Simulation summary

## LiNi16IrO18 in Cm, (1 3 4)-oriented surface
r²SCAN+U results
cation-site CO adsorption energy: -3.28 eV